Crystal  Space group  System  Method  Remark  Surface energy γ [J m⁻²]
Sr2Pt2In  C2/c  (010) surface, 5.9 Å film  r2SCAN+SOC  doubtful: it includes the strain energy of another functional's geometry  1.0